{"formula": "Cd5S2SeTe2", "sg": "R3m", "xc": "DFT (LDA)", "volume of the conventional unit cell (hexagonal axes) [Å³]": 845.5, "number of formula units Z": 3, "volume per atom [Å³]": 28.18}
{"formula": "Ge3As2Te6", "sg": "C2/m", "xc": "rev-vdW-DF2", "volume of the conventional unit cell [Å³]": 615.6, "number of atoms in the cell": 22}